DFT results

Sn7In2 (space group P-31m) by MACE-MPA-0 (machine-learned potential) => unit-cell volume (Z = 1) 247.8 Å³
Sr2N2Br (space group C2/c) by r2SCAN => unit-cell volume 425.4 Å³, number of formula units Z 4
Sb4Se3Te3 (space group C2/m) by rev-vdW-DF2 => unit-cell volume (20 atoms) 597.8 Å³
VHf5C4 (space group P-3m1) by PBEsol => unit-cell volume (Z = 1) 140.5 Å³